## CsCd4As3 (space group P4/mmm, no. 123)
PET-MAD-S 1.6 (machine-learned potential) results
volume of the conventional unit cell: 224.3 Å³
number of atoms in the cell: 8

## WC-type niobium(III) nitride (space group P-6m2, no. 187)
DFT-PBEsol results
cell volume V: 21.31 Å³
number of formula units Z: 1

## NaLiO (space group P63/mmc, no. 194)
DFT-r2SCAN results
volume of the conventional unit cell: 61.92 Å³
number of formula units Z: 2
volume per atom: 10.32 Å³

## RbVMoCl6 (space group P3m1, no. 156)
DFT-PBE results
volume of the conventional unit cell: 273.9 Å³
number of formula units Z: 1